First-principles data

AlZn2BaGe in Fmm2, #42 by vdW-DF3-opt2 -> volume of the conventional unit cell 434.2 Å³, number of formula units Z 4